First-principles data

Within r²SCAN, Zn3CuPt4La2 [#115] is found to have an ε_2 at 3 eV excluding the intraband (Drude) term of 13 and an ε_2 at 5 eV excluding the intraband (Drude) term of 6.8. Within vdW-DF3-opt2, sodium peroxide (Na2O2) [#189] is found to have a computed bandgap of 1.8 eV. Within r2SCAN+rVV10, amorphous Si–Zr–O–N (38.9 at.% Si, 2.9 at.% Zr, 7.6 at.% O and 50.7 at.% N) (remark: a learned potential made the glass) is found to have an average Born dynamical charge of nitrogen of -2.48 e, an average Born dynamical charge of oxygen of -2.13 e, an average Born dynamical charge of silicon of 3.31 e and an average Born dynamical charge of zirconium of 4.38 e. CoAgTe4 [#12] was studied in r2SCAN+rVV10, where its Co–Te nearest-neighbor distance equals 2.51 Å and its Ag–Te nearest-neighbor distance equals 2.75 Å. Ni_{i} diffusion in zircon-type hafnium silicate (charge state 0) was studied in HSE (remark: this method missed its lab check), where its migration barrier along [0 0 1] equals 0.16 eV. Within r²SCAN, CuCrHfS4 [P2/m] is found to have an enthalpy of formation of -1.2 eV/atom. Within r²SCAN, Sn2Ni2La [#129] is found to have an ω_p of 4.31 eV, a root-mean-square Fermi velocity of 4.82 ×10⁵ m/s, a product of electrical resistivity ρ and carrier mean free path λ of 13.4 ×10⁻¹⁶ Ω m², a lowest plasma frequency ω_p of 3.74 eV, a highest plasma frequency ω_p in any direction of 4.57 eV and a figure of merit ρλ along the optimal transport axis of 11.7 ×10⁻¹⁶ Ω m². Within r²SCAN, AlCu [#11] is found to have a second-order elastic constant C11 of 221 GPa, a second-order elastic constant C12 of 97.8 GPa, a second-order elastic constant C13 of 75.2 GPa, a second-order elastic constant C22 of 142 GPa, a second-order elastic constant C23 of 77.3 GPa and a second-order elastic constant C33 of 253 GPa. Within r²SCAN, V3Sc2Si4 [#92] is found to have a Fermi-level density of states of 0.42 per eV per atom. Ni2AgTeO6 [#1] was studied in r2SCAN+U, where its energy separation between the spin-up and spin-down valence band maxima equals 0.25 eV and its E_CBM(opposite spin) − E_CBM equals 1.46 eV. Within OFR2, Ag8TaSc [#83] is found to have a mean atomic volume of 17 Å3/atom. Within r²SCAN, YMnGe [Pnma] is found to have an unscreened free-electron (Drude) plasma energy of 1.15 eV, a lowest-energy plasmon of 15.31 eV, an α_s (opaque sample) of 52 %, a visible light transmittance of a 10 nm film of 27 % and an absorptive part ε_2 of the interband dielectric function averaged from 800 to 2500 nm of 24. InRh2Ti2 [#127] was studied in r²SCAN, where its 5p-projected electron count per In site in the occupied bands equals 2.4 and its DOS-weighted average of E − E_F over occupied In 5p states equals -3.20 eV. a (010)-oriented Al3Cu2CoZrHf2 surface [#38] (5.6 Å thick layer) was studied in GGA-PBEsol, where its density of states within about 0.2 eV of the Fermi energy equals 0.851 states/eV per atom. Within r2SCAN+rVV10 with HSE06 band edges, a S interstitial (S_{i}) in Ba5Se4S [#71] (at the allowed chemical potentials that minimize its formation energy) (remark: further charges may be stable) is found to have an E_form (E_F at midgap) of 1.09 eV. Within r²SCAN, Ba2GdB2O6Cl [#11] is found to have a phonon contribution to the Helmholtz free energy (T = 50 K) of 77 meV atom⁻¹, a phonon contribution to the Helmholtz free energy (T = 100 K) of 74 meV atom⁻¹, a phonon contribution to the Helmholtz free energy (T = 200 K) of 60 meV atom⁻¹, a phonon contribution to the Helmholtz free energy (T = 298 K) of 39 meV atom⁻¹, a phonon contribution to the Helmholtz free energy (T = 600 K) of -60 meV atom⁻¹ and a phonon contribution to the Helmholtz free energy (T = 1000 K) of -244 meV atom⁻¹. YZr3N4 [Pm-3m] was studied in r²SCAN, where its second-order elastic constant C11 equals 499 GPa, its second-order elastic constant C12 equals 108 GPa and its second-order elastic constant C44 equals 142 GPa. Antimony-121 Mössbauer spectra of bismuth antimonate (BiSbO4) [#63] was studied in r²SCAN, where its Sb Mössbauer isomer shift with respect to InSb equals 9.20 mm/s, its e²qQ for Sb equals -1.34 mm/s, its principal EFG component V_zz at the Sb site equals 3.06 ×10²¹ V/m² and its electric field gradient asymmetry η at the antimony nucleus equals 0.63. Within r²SCAN, Pd3Rh3Zr2 [#47] is found to have a bulk elastic modulus of 204 GPa. Within HSE, CuLa2Mg3 [#25] is found to have a mean atomic volume of 27 Å3/atom. Cu3ErBa2O6 [#123] was studied in r²SCAN, where its Cu–O nearest-neighbor distance equals 1.80 Å, its Er–O nearest-neighbor distance equals 2.38 Å and its Ba–O nearest-neighbor distance equals 2.76 Å. AuCu2CoReGe [#139] was studied in r²SCAN, where its enthalpy of formation equals 0.1 eV/atom. HgO2 [C2/m] was studied in r2SCAN+rVV10 shifted to the HSE06 gap, where its long-wavelength refractive index equals 2.19, its ε_∞ equals 4.79, its real part of the complex refractive index at 589 nm equals 2.31, its zero-frequency electronic birefringence Δn(0) equals 0.463, its birefringence at a wavelength of 589 nm equals 0.577 and its direct-transition absorption onset at α = 1 × 10⁴ cm⁻¹ equals 2.79 eV. Within HSE, N2H8PO3F [#33] is found to have a computed bandgap of 6.7 eV. Cu3Mn [#221] (for T = 300 K) was studied in r²SCAN, where its median free path ℓ of the phonons that carry heat equals 6.6 nm, its median speed of heat-carrying phonons equals 2.4 km/s and its median relaxation time of heat-carrying phonons equals 3.0 ps. Ga2CaBa2P4 [#12] was studied in HSE, where its computed lowest direct bandgap equals 0.90 eV and its computed E_gap with SO coupling equals 0.85 eV. Ca3Mg2Ga [Cmmm] was studied in r²SCAN, where its optical dielectric constant (real part, 633 nm) equals -6.8 and its optical dielectric constant (imaginary part, 633 nm) equals 12. VTi2O4 [#1] was studied in r2SCAN+U, where its bulk elastic modulus equals 172 GPa. GaIn3Ag [#64] was studied in r²SCAN, where its 4d-projected electron count per Ag site in the occupied bands equals 9.8, its DOS-weighted average of E − E_F over occupied Ag 4d states equals -5.42 eV, its 5s-projected electron count per In site in the occupied bands equals 1.3, its DOS-weighted average of E − E_F over occupied In 5s states equals -4.82 eV, its 5p-projected electron count per In site in the occupied bands equals 1.8 and its DOS-weighted average of E − E_F over occupied In 5p states equals -3.59 eV. C on N's site in GaAlN2 [P3m1] (site 1b at 1/3 2/3 0.87) was studied in r2SCAN with HSE06 band edges, where its unpaired electron number in the q = +1 state equals 2, its unpaired electron number in the q = 0 state equals 1 and its unpaired electron number in the q = -1 state equals 0.00. silver hexathiohypodiphosphate (Ag2PS3) [#19] was studied in r²SCAN, where its r²SCAN bandgap excluding SOC equals 1.88 eV. InTe5 [#8] was studied in r2SCAN+rVV10 (remark: metallic, and in good metals electrons carry most of the heat), where its K/μ equals 8.39, its longitudinal sound velocity equals 2.72 km/s, its transverse elastic wave velocity v_t equals 0.87 km/s, its average speed of sound equals 0.99 km/s, its Debye characteristic temperature equals 94 K and its minimum lattice contribution to the thermal conductivity equals 0.25 W/m·K.